Ni6AgSb in P-6m2 by HSE (remark: doubtful) → unit cell volume 106.7 Å³, number of atoms in the cell 8
Sc3Al2N5 in R-3m by GGA-PBEsol → unit cell volume (hexagonal axes) 301.5 Å³, number of formula units Z 3
CuPt-ordered In2PAs by GFN1-xTB (tight binding) → unit cell volume (hexagonal axes) 326.9 Å³, number of formula units Z 3
NiFe in C2/c by MACE-MPA-0 (machine-learned potential) → unit cell volume (Z = 8) 183.1 Å³, volume per atom 11.44 Å³